Calculated properties

compound & symmetry & theory & result \\
\hline
monoclinic Ru₃Sr₂O₁₂ & #15 & r2SCAN & unit cell volume 1063 Å³; number of atoms in the cell 68; volume per atom 15.63 Å³ \\
rhombohedral Cu₃Pd & #166 & mBEEF & conventional cell volume (hexagonal axes) 147.4 Å³; number of formula units Z 3; volume per atom 12.28 Å³ \\
body-centered cubic Mo & - & r2SCAN & unit cell volume 31.35 Å³; number of atoms in the cell 2; volume per atom 15.67 Å³ \\
tetragonal CoMnTa₄ & #97 & optB88-vdW & cell volume 188.8 Å³; number of atoms in the cell 12; volume per atom 15.73 Å³ \\